DFT results

[DFT-HSE06] CuMg2InW4O16 (C2): theoretical band gap = 2.77 eV
[DFT-r2SCAN] BaY2GeN4 (Cmcm) (remark: without LO-TO splitting): highest zone-center phonon = 788 cm⁻¹
[DFT-HSE06] AgMgPdF6 (C2/c): theoretical least direct gap = 1.73 eV
[r2SCAN+rVV10] KZnSb (P63/mmc, No. 194), at a temperature of 300 K: lattice thermal conductivity within one 100 nm grain (a) = 2.9 W/(m K), lattice thermal conductivity within one 100 nm grain (b) = 2.9 W/(m K), lattice thermal conductivity within one 100 nm grain (c) = 0.67 W/(m K)
[r2SCAN+rVV10] Ta0.58Bi0.25Zn0.09Ti0.08O2.08 glass (remark: a learned potential made the glass): density = 7.59 g/cm³
[DFT-r2SCAN] LaSc4Si4 (P212121, No. 19): states at the Fermi level per eV per atom of its element (La 5d) = 0.89, states at the Fermi level per eV per atom of its element (La 4f) = 0.079, states at the Fermi level per eV per atom of its element (Sc 3d) = 1.07, states at the Fermi level per eV per atom of its element (Si 3p) = 0.16
[r2SCAN+U+rVV10] K2AgCu2Cl6 (C2/m): daylight through a 10 nm film = 90 %, width of hyperbolic range = 0.23 eV, mean interband ε2 from 800 to 2500 nm = 1.9
[r2SCAN+rVV10 shifted to the HSE06 gap] Na4HgBi2 (R-3m, No. 166): refractive index at long wavelengths = 2.96, electronic permittivity = 8.78, birefringence at long wavelengths = 1.092, birefringence at 589 nm = 4.107, onset of direct absorption at 1 per μm = 1.06 eV